According to LDA, magnesium orthosilicate (space group C2/m, no. 12) has a unit cell volume of 124.9 Å³, a number of formula units Z of 2 and a volume per atom of 8.924 Å³. According to GGA-PBE, F3H3MgO (space group R3c, no. 161) has a unit cell volume (hexagonal axes, Z = 6) of 400.8 Å³ and a volume per atom of 8.350 Å³. According to MS2, silicon has a unit cell volume (8 atoms) of 160.7 Å³. At the r²SCAN level, C19Y15 (space group P4/mnc, no. 128) shows a unit cell volume of 1035 Å³, a number of atoms in the cell of 68 and a volume per atom of 15.22 Å³. According to rev-vdW-DF2, β-silicon carbide has a unit cell volume (8 atoms) of 83.72 Å³. At the r²SCAN level, Fe4Be21B3 (space group R-3m) shows a unit cell volume (hexagonal axes, Z = 6) of 1292 Å³. At the r²SCAN level, AuPd3Sr4 (space group Pmm2, no. 25) shows a unit cell volume of 222.0 Å³, a number of atoms in the cell of 8 and a volume per atom of 27.75 Å³. According to rev-vdW-DF2, ordered PtS0.5Se1.5 (space group Cm, no. 8) has a unit cell volume of 240.2 Å³ and a number of atoms in the cell of 12. At the PET-OMat (a learned potential that was trained on PBE), at its own relaxed structure and not DFT's level, beta-K2SO4-type barium orthosilicate shows a unit cell volume of 464.8 Å³ and a number of formula units Z of 4. At the SevenNet-l3i5 (machine-learned potential) level, AlMg2O6V (space group R3, no. 146) shows a unit cell volume (hexagonal axes, Z = 3) of 301.0 Å³. At the r²SCAN level, ClFeLiO6 (space group P312, no. 149) shows a unit cell volume (Z = 1) of 86.78 Å³. At the HSEsol level, AgAuBr4 (space group P-1, no. 2) shows a unit cell volume (6 atoms) of 183.7 Å³. According to EAM (force field), Fe4Pd4Pt5 (space group I4/m, no. 87) has a unit cell volume (Z = 2) of 354.0 Å³. At the PET-OMat-S+D3(BJ) (machine-learned potential) level, α-silicon nitride shows a unit cell volume of 293.4 Å³ and a number of atoms in the cell of 28. According to PET-OMat-S (machine-learned potential), PbSi2 (space group P-6m2, no. 187) has a unit cell volume (12 atoms) of 323.3 Å³. According to PBE+D3(BJ), InSb3SeTe5 (space group Cm, no. 8) has a unit cell volume (20 atoms) of 595.2 Å³. At the PET-MAD-S 1.6 (machine-learned potential) level, Bi4Sc5Te (space group Immm, no. 71) shows a unit cell volume (Z = 2) of 540.2 Å³. At the r²SCAN level, GaNbPt (space group F-43m, no. 216) shows a unit cell volume (12 atoms) of 219.0 Å³. According to r2SCAN+rVV10, WO3(N2O4) (space group P1) has a unit cell volume (80 atoms) of 1041 Å³. According to HSE06, AlGa2P3Si3 (space group Cm, no. 8) has a unit cell volume (36 atoms) of 733.1 Å³. At the r2SCAN+U level, B2GeNi5O10 (space group Pnma, no. 62) shows a unit cell volume of 666.0 Å³, a number of formula units Z of 4 and a volume per atom of 9.250 Å³. According to r²SCAN, Mn3Ir25 (space group R3) has a unit cell volume (hexagonal axes) of 1186 Å³ and a number of formula units Z of 3. At the HSE12s+SOC level, C49 zirconium disilicide shows a unit cell volume (Z = 4) of 198.4 Å³. According to GGA-PBE, Hf2TiN2O (space group I4/mmm) has a unit cell volume of 132.4 Å³, a number of formula units Z of 2 and a volume per atom of 11.03 Å³. At the GGA-PBEsol level, Mo2W5 (space group I4/mmm, no. 139) shows a unit cell volume (14 atoms) of 219.7 Å³. At the r²SCAN level, zinc-blende iron mononitride (space group F-43m, no. 216) shows a unit cell volume of 73.82 Å³ and a number of atoms in the cell of 8. At the r2SCAN+rVV10 level, BrGe2Pr3 (space group P-3m1, no. 164) shows a unit cell volume (6 atoms) of 176.3 Å³. At the vdW-DF-cx level, CaRaSe2 (space group R-3m, no. 166) shows a unit cell volume (hexagonal axes, Z = 3) of 380.2 Å³ and a volume per atom of 31.68 Å³. At the PET-MAD-S 1.6 (machine-learned potential) level, AlGaSb2 (space group R3m, no. 160) shows a unit cell volume (hexagonal axes) of 701.2 Å³ and a number of formula units Z of 6. According to PET-OMat-S (machine-learned potential), Pb3Si (space group P3m1, no. 156) (remark: doubtful: it relaxed to a cell whose proportions differ from the given one's by over 8%) has a unit cell volume (Z = 1) of 145.9 Å³. According to r²SCAN, GeSbScTe4 (space group P21/m, no. 11) has a unit cell volume of 444.9 Å³, a number of formula units Z of 2 and a volume per atom of 31.78 Å³. According to r2SCAN+rVV10, promethium chloride (space group P63/mmc, no. 194) has a unit cell volume (8 atoms) of 259.0 Å³.